DFT results

Q: What does r2SCAN give for Er₂RuIn(001) (space group P4/mmm) (outermost layer In, subsurface Er and, on the other side, outermost layer Er, subsurface Ru)?
A: The γ_avg is 1.08 J/m² and the average isotropic surface stress (positive = tensile) is 1.1 N/m.

Task: estimate the r²SCAN+rVV10 result for LaY₂ScSe₆(0001) (space group R3) (outermost layer Y, subsurface 3 Se and, on the other side, outermost layer Sc, subsurface 3 Se).
Answer: γ_avg 0.40 J/m² and average isotropic surface stress (positive = tensile) 0.0 N/m

Task: estimate the r2SCAN result for Cr₅B₃(110) (space group I4/mcm) (outermost layer 2 Cr, subsurface Cr₂B₂ and, on the other side, outermost layer B, subsurface Cr₄B₂).
Answer: γ_avg 3.88 J/m² and average isotropic surface stress (positive = tensile) 3.2 N/m

Task: estimate the r2SCAN result for Co₂B(001) (space group Fddd) (outermost layer Co, subsurface 2 B and, on the other side, outermost layer 2 Co, subsurface Co).
Answer: γ_avg 2.98 J/m² and average isotropic surface stress (positive = tensile) 2.3 N/m

Task: estimate the r2SCAN result for the (10-11) surface of MgIr3Si7 (space group R-3c) (ending in half a plane of IrSi over Mg and, on the other side, ending in half a plane of IrSi over Si, Si, IrSi and Si).
Answer: γ_avg 1.70 J/m² and average isotropic surface stress (positive = tensile) 0.6 N/m

Q: What does r²SCAN+U give for BaMn(PO₄)F₂(12-1) (space group P2₁/c) (outermost layer O, subsurface O, BaOF, O (out of OF) and P and, on the other side, outermost layer F, subsurface F (out of OF), O, 2 Mn and O)?
A: The γ_avg is 0.74 J/m², the unoccupied surface-state position below the conduction band edge is 1.13 eV and the average isotropic surface stress (positive = tensile) is 0.8 N/m.

Task: estimate the r2SCAN result for V₆CrMn(001) (space group Amm2) (outermost layer V₂Mn, subsurface V and, on the other side, outermost layer V₂Cr, subsurface V).
Answer: γ_avg 2.47 J/m² and average isotropic surface stress (positive = tensile) -0.5 N/m

Task: estimate the r2SCAN result for LaPdIn₅(001) (space group P4/mmm) (outermost layer 2 In, subsurface Pd and, on the other side, outermost layer LaIn, subsurface 2 In).
Answer: γ_avg 0.79 J/m² and average isotropic surface stress (positive = tensile) 1.3 N/m

Task: estimate the r2SCAN result for the (211) surface of Cs9Tl4O3 (space group I23) (ending in Tl over 2 Cs and, on the other side, ending in Cs over Cs and 2 Cs).
Answer: γ_avg 0.19 J/m² and average isotropic surface stress (positive = tensile) 0.2 N/m

Task: estimate the r2SCAN result for CuAu I(001) (outermost layer Cu, subsurface Au and, on the other side, outermost layer Au, subsurface Cu).
Answer: γ_avg 1.42 J/m² and average isotropic surface stress (positive = tensile) 1.8 N/m

Q: What does r2SCAN give for the (111) surface of Ti3W (space group Fm-3m) (ending in Ti over Ti and W and, on the other side, ending in Ti over W)?
A: The γ_avg is 2.20 J/m² and the average isotropic surface stress (positive = tensile) is 1.7 N/m.

Task: estimate the r²SCAN+rVV10 result for La₄IrSe₂S(10-1) (space group P2/m) (outermost layer La₂IrSe, subsurface La₂SeS and, on the other side, outermost layer La₂SeS, subsurface La₂IrSe).
Answer: γ_avg 0.78 J/m² and average isotropic surface stress (positive = tensile) 1.0 N/m

Q: What does r2SCAN give for Ca₂NiAl₃(10-11) (space group P6₃/mmc) (outermost layer Al, subsurface Ni and, on the other side, outermost layer Ca, subsurface Ca and 2 Al)?
A: The γ_avg is 1.11 J/m² and the average isotropic surface stress (positive = tensile) is 1.3 N/m.

Task: estimate the r2SCAN result for the (111) surface of antiperovskite Fe3RhN (space group Pm-3m) (ending in N over Fe3Rh and, on the other side, ending in Fe3Rh over N).
Answer: γ_avg 2.11 J/m² and average isotropic surface stress (positive = tensile) 2.5 N/m

Q: What does r2SCAN give for Zr₃GeO₈(001) (space group I-42m) (outermost layer 2 O, subsurface ZrGe and, on the other side, outermost layer 2 O, subsurface 2 Zr)?
A: The γ_avg is 1.34 J/m², the energy of occupied surface states above the valence band maximum is 0.27 eV and the average isotropic surface stress (positive = tensile) is 3.1 N/m.

Q: What does r2SCAN give for GdFe₄Al₈(110) (space group I4/mmm) (outermost layer 2 Fe, subsurface 2 Al and, on the other side, outermost layer 2 Al, subsurface 2 Al and GdFe₂)?
A: The γ_avg is 1.98 J/m² and the average isotropic surface stress (positive = tensile) is 0.8 N/m.